Calculated properties

Formula  Symmetry  experiment  Method  Result
Rh₄CuAl₃  Im3̄m  -  DFT (r2SCAN)  crystallographic density Dx 8.85 g/cm3; formation energy ΔEcp relative to the most competing phases -13 meV per atom; E_coh per atom 5.46 eV per atom; DOS at the Fermi level 0.45 per eV per atom
LaSCl (lanthanum sulfide chloride)  P2₁/c  LaSCl (orthorhombic, α-CeSI type, Pbca): density 4.16 g/cm³ (X-ray density, X-ray powder diffraction)  DFT (r2SCAN)  crystallographic density Dx 3.94 g/cm3; formation energy ΔEcp relative to the most competing phases -8 meV per atom; E_coh per atom 5.38 eV per atom
Fe2TaTe4  I-42m  -  DFT (r2SCAN)  crystallographic density Dx 6.04 g/cm3; E_coh per atom 3.96 eV per atom; DOS at the Fermi level 0.593 per eV per atom
K₂Te₃ (potassium tritelluride)  C2/c  -  DFT (r2SCAN)  crystallographic density Dx 4.00 g/cm3; formation energy ΔEcp relative to the most competing phases -30 meV per atom; E_coh per atom 2.57 eV per atom